DFT results

chalcostibite CuSbS2 by HSE06 => magnetic moment 0.0 μ_B/atom